Formula, Space group, System, Functional, Remark, Result
NbNi2Al3, P4/mmm, -, PBEsol+DMFT, -, Sommerfeld coefficient γ 5.670 mJ/(mol K²)
PbSr2RhO5, #71, -, PBEsol+DMFT, -, Sommerfeld coefficient γ 11.358 mJ/(mol K²)
Cs3BiSe3, #198, -, r2SCAN+rVV10, -, constant-volume heat capacity at 50 K 115.5 J/(mol K); constant-volume heat capacity at 100 K 152.6 J/(mol K); constant-volume heat capacity at 200 K 168.0 J/(mol K); constant-volume heat capacity at 298 K 171.5 J/(mol K); constant-volume heat capacity at 600 K 173.6 J/(mol K); constant-volume heat capacity at 1000 K 174.3 J/(mol K)
amorphous La0.59Hf0.31Zr0.05Te0.05O1.705, -, -, r2SCAN+rVV10, a learned potential made the glass, S_vib(300 K) 2.91 k_B per atom; vibrational zero-point energy 56.0 meV/atom
m = 8 monophosphate tungsten bronze W4O10(PO4), -, -, DFT (r2SCAN), -, distance to the convex hull 0.0 meV/atom; cohesive energy 6.29 eV atom⁻¹; density of states at the Fermi energy 0.11 per eV per atom; unrenormalized Sommerfeld coefficient γ0 4.8 mJ/(mol K²); ρ_calc 6.30 g cm⁻³; spin-orbit-corrected formation energy per atom -2.328 eV atom⁻¹
AgIn2 in which copper replaces 2 of 8 silver atoms, -, -, DFT (r2SCAN), -, (V_compound − V_elements)/V_elements -4.89 %; ΔHf -0.0360 eV/atom; ΔE vs. competing phases 0.0013 eV/atom
Sr2Fe3O3Se2, #55, -, DFT (r2SCAN), -, constant-volume heat capacity at 50 K 62 J/(mol K); constant-volume heat capacity at 100 K 139 J/(mol K); constant-volume heat capacity at 200 K 203 J/(mol K); constant-volume heat capacity at 298 K 225 J/(mol K); constant-volume heat capacity at 600 K 243 J/(mol K); constant-volume heat capacity at 1000 K 247 J/(mol K)
Rb3LiV2F9, #12, -, r2SCAN+U, -, distance to the convex hull 12 meV/atom; density of states at the Fermi energy 0.18 per eV per atom; unrenormalized Sommerfeld coefficient γ0 6.1 mJ/(mol K²); ρ_calc 4.25 g cm⁻³
Rb2AgI, #123, element: Ag, "r2SCAN+rVV10, harmonic", -, high-to-low edge ratio of the lowest-lying vibrational band gap at the r2SCAN level (1 if no gap opens) 1; zero-point energy (r2SCAN) 10.4 meV/atom; harmonic vibrational entropy at 298 K from r2SCAN 240.4 J/(mol K); average vibrational frequency of Ag (r2SCAN) 43 cm^-1; ⟨F⟩_Ag (r²SCAN) 13 N/m; 1D u_rms(Ag) at 0 K (r2SCAN) 0.0657 Å
Sr2FeNbO6, #14, -, r2SCAN+U, -, constant-volume heat capacity at 50 K 36 J/(mol K); constant-volume heat capacity at 100 K 95 J/(mol K); constant-volume heat capacity at 200 K 168 J/(mol K); constant-volume heat capacity at 298 K 202 J/(mol K); constant-volume heat capacity at 600 K 235 J/(mol K); constant-volume heat capacity at 1000 K 244 J/(mol K)
AgAuSn2, #160, -, DFT (r2SCAN), -, distance to the convex hull 114 meV/atom; cohesive energy 3.16 eV atom⁻¹; density of states at the Fermi energy 0.36 per eV per atom; unrenormalized Sommerfeld coefficient γ0 3.40 mJ/(mol K²); ρ_calc 9.54 g cm⁻³; spin-orbit-corrected formation energy per atom 0.037 eV atom⁻¹
Fe4CoAl2, #166, -, "r2SCAN, harmonic, at constant volume", -, harmonic heat capacity CV at 298 K (r2SCAN) 155.4 J/(mol K)
Nb2CSeTe, Cm, -, PBEsol+DMFT, -, Sommerfeld coefficient γ 2.425 mJ/(mol K²)
Hg4Te3S, R3m, -, r2SCAN+rVV10, -, distance to the convex hull 41 meV/atom; cohesive energy 1.84 eV atom⁻¹; density of states at the Fermi energy 0.03 per eV per atom; unrenormalized Sommerfeld coefficient γ0 0.56 mJ/(mol K²); ρ_calc 7.81 g cm⁻³; spin-orbit-corrected formation energy per atom -0.157 eV atom⁻¹
Zr5Bi3S, #193, -, DFT (r2SCAN), -, distance to the convex hull 8 meV/atom; cohesive energy 5.02 eV atom⁻¹; density of states at the Fermi energy 0.46 per eV per atom; unrenormalized Sommerfeld coefficient γ0 9.81 mJ/(mol K²); ρ_calc 9.30 g cm⁻³; spin-orbit-corrected formation energy per atom -0.734 eV atom⁻¹
Mg4Ir2In5, P2/m, -, DFT (r2SCAN), -, distance to the convex hull 71 meV/atom; cohesive energy 3.23 eV atom⁻¹; density of states at the Fermi energy 0.38 per eV per atom; unrenormalized Sommerfeld coefficient γ0 9.7 mJ/(mol K²); ρ_calc 7.67 g cm⁻³; spin-orbit-corrected formation energy per atom -0.216 eV atom⁻¹
Ti6CuTe2, #189, -, PBEsol+DMFT, -, Sommerfeld coefficient γ 15.048 mJ/(mol K²)
PtAu2In4, #2, -, DFT (r2SCAN), -, distance to the convex hull 85 meV/atom; cohesive energy 3.50 eV atom⁻¹; density of states at the Fermi energy 0.38 per eV per atom; unrenormalized Sommerfeld coefficient γ0 6.23 mJ/(mol K²); ρ_calc 11.06 g cm⁻³; spin-orbit-corrected formation energy per atom -0.331 eV atom⁻¹
TiPd3Si3, #63, -, "PET-MAD, harmonic, on a structure that the potential relaxed and DFT didn't", -, "upper-to-lower edge frequency ratio of the lowest phonon band gap (machine-learning potential, 1 if no gap) 1.11; zero-point vibrational energy (ZPVE) from a machine-learning interatomic potential 39.8 meV/atom; MLIP vibrational entropy S_vib at 298 K 199.5 J/(mol K)"
crystalline CoSn, -, -, DFT (r2SCAN), -, (V_compound − V_elements)/V_elements -13.07 %; ΔHf -2.34 kJ/mol; ΔE vs. competing phases -1.94 kJ/mol; Young's modulus (Y) 207.100 GPa; inverse volume compressibility 143.8 GPa; shear modulus 82.2 GPa
ZrRh4Pt7, P-1, -, DFT (r2SCAN), -, distance to the convex hull 66 meV/atom; cohesive energy 5.94 eV atom⁻¹; density of states at the Fermi energy 1.23 per eV per atom; unrenormalized Sommerfeld coefficient γ0 34.8 mJ/(mol K²); ρ_calc 17.06 g cm⁻³; spin-orbit-corrected formation energy per atom -0.329 eV atom⁻¹
TiNi8Ga3, #6, -, "r2SCAN, harmonic, at constant volume", -, harmonic heat capacity CV at 298 K (r2SCAN) 277 J/(mol K)
ScRh2Al, #225, -, DFT (r2SCAN), -, distance to the convex hull 0.0 meV/atom; cohesive energy 5.79 eV atom⁻¹; density of states at the Fermi energy 0.12 per eV per atom; unrenormalized Sommerfeld coefficient γ0 1.08 mJ/(mol K²); ρ_calc 7.80 g cm⁻³
Eu2PI, #166, -, r2SCAN+rVV10, -, constant-volume heat capacity at 50 K 50.0 J/(mol K); constant-volume heat capacity at 100 K 77.2 J/(mol K); constant-volume heat capacity at 200 K 92.4 J/(mol K); constant-volume heat capacity at 298 K 96.4 J/(mol K); constant-volume heat capacity at 600 K 98.8 J/(mol K); constant-volume heat capacity at 1000 K 99.6 J/(mol K)
Ca2Au4Zn3Ge, P-4m2, -, DFT (r2SCAN), -, distance to the convex hull 62 meV/atom; cohesive energy 3.12 eV atom⁻¹; density of states at the Fermi energy 0.37 per eV per atom; unrenormalized Sommerfeld coefficient γ0 8.8 mJ/(mol K²); ρ_calc 9.36 g cm⁻³; spin-orbit-corrected formation energy per atom -0.519 eV atom⁻¹
CoPt3Ni12, #123, -, PBEsol+DMFT, -, Sommerfeld coefficient γ 225.9 mJ/(mol K²)
Li2Pd5Sn, #139, -, DFT (r2SCAN), -, distance to the convex hull 25 meV/atom; cohesive energy 3.84 eV atom⁻¹; density of states at the Fermi energy 0.32 per eV per atom; unrenormalized Sommerfeld coefficient γ0 6.08 mJ/(mol K²); ρ_calc 9.18 g cm⁻³; spin-orbit-corrected formation energy per atom -0.468 eV atom⁻¹
Ti3MnN, #63, -, DFT (r2SCAN), -, distance to the convex hull 61 meV/atom; cohesive energy 5.28 eV atom⁻¹; density of states at the Fermi energy 0.59 per eV per atom; unrenormalized Sommerfeld coefficient γ0 6.95 mJ/(mol K²); ρ_calc 5.16 g cm⁻³
Sc3Ru2Sn, #123, -, DFT (r2SCAN), -, distance to the convex hull 2 meV/atom; cohesive energy 5.31 eV atom⁻¹; density of states at the Fermi energy 0.35 per eV per atom; unrenormalized Sommerfeld coefficient γ0 4.92 mJ/(mol K²); ρ_calc 6.93 g cm⁻³; spin-orbit-corrected formation energy per atom -0.653 eV atom⁻¹
CuHg2AlS4, #82, -, "r2SCAN, harmonic, at constant volume", -, harmonic heat capacity CV at 298 K (r2SCAN) 180.8 J/(mol K)
Mg2CdSe3, #9, element: Cd, "r2SCAN+rVV10, harmonic", -, high-to-low edge ratio of the lowest-lying vibrational band gap at the r2SCAN level (1 if no gap opens) 1.44; zero-point energy (r2SCAN) 31.6 meV/atom; harmonic vibrational entropy at 298 K from r2SCAN 214.2 J/(mol K); average vibrational frequency of Cd (r2SCAN) 100 cm^-1; ⟨F⟩_Cd (r²SCAN) 90 N/m; 1D u_rms(Cd) at 0 K (r2SCAN) 0.0472 Å
BaCuS3, #4, -, r2SCAN+rVV10, -, distance to the convex hull 64 meV/atom; cohesive energy 4.20 eV atom⁻¹; density of states at the Fermi energy 0.52 per eV per atom; unrenormalized Sommerfeld coefficient γ0 6.15 mJ/(mol K²); ρ_calc 4.11 g cm⁻³